{"formula": "Cr1 Ru3", "sg": "P63/mmc", "xc": "DFT-r2SCAN", "nearest neighbours (Cr–Ru) [Å]": 2.63}
{"formula": "C5H6F6O2", "sg": "P1", "xc": "r2SCAN+rVV10", "nearest neighbours (H–O) [Å]": 0.98, "nearest neighbours (C–H) [Å]": 1.09, "nearest neighbours (C–F) [Å]": 1.35}